PmTb2HoN4 (space group P2/m); r2SCAN; electron density of states mass 0.46 m_e; effective density of conduction states at 300 K 7.8e+18 per cm³; distance to the next conduction band 0.01 eV; hole mass 0.48 m_e; hole density of states mass 0.96 m_e; effective density of valence states at 300 K 2.3e+19 per cm³
C8H15N3O3S (space group P-1); r2SCAN+rVV10; electron density of states mass 8.2 m_e; effective density of conduction states at 300 K 5.9e+20 per cm³; distance to the next conduction band 0.12 eV; hole mass 28 m_e; hole density of states mass 13 m_e; effective density of valence states at 300 K 1.2e+21 per cm³
SrFeIrO5 (space group P-1); r2SCAN+U; electron density of states mass 5.0 m_e; effective density of conduction states at 300 K 2.8e+20 per cm³; distance to the next conduction band of its spin 0.02 eV; hole mass 4.2 m_e; hole density of states mass 11 m_e; effective density of valence states at 300 K 9e+20 per cm³
Na2SrThF8 (space group I-4m2); r2SCAN; electron density of states mass 1.4 m_e; effective density of conduction states at 300 K 4.3e+19 per cm³; distance to the next conduction band 0.02 eV; hole mass 4.7 m_e; hole density of states mass 4.6 m_e; effective density of valence states at 300 K 2.4e+20 per cm³
RbCaBiCl6 (space group P-31c); r2SCAN+rVV10; electron density of states mass 4.4 m_e; effective density of conduction states at 300 K 2.3e+20 per cm³; distance to the next conduction band 0.00 eV; hole mass 18 m_e; hole density of states mass 19 m_e; effective density of valence states at 300 K 2.1e+21 per cm³
RbC3O3N7 (space group Pca21); r2SCAN; electron density of states mass 8.2 m_e; effective density of conduction states at 300 K 5.9e+20 per cm³; distance to the next conduction band 0.00 eV; hole mass 11 m_e; hole density of states mass 9.9 m_e; effective density of valence states at 300 K 7.8e+20 per cm³
CoAuO2 (space group R-3m); r2SCAN+U; electron density of states mass 2.7 m_e; effective density of conduction states at 300 K 1.1e+20 per cm³; distance to the next conduction band 1.46 eV; hole mass 0.58 m_e; hole density of states mass 2.4 m_e; effective density of valence states at 300 K 9.5e+19 per cm³
C22H24N2O6 (space group P-1); r2SCAN+rVV10; electron density of states mass 5.3 m_e; effective density of conduction states at 300 K 3.1e+20 per cm³; distance to the next conduction band 1.55 eV; hole mass 2.3 m_e; hole density of states mass 2.4 m_e; effective density of valence states at 300 K 9.6e+19 per cm³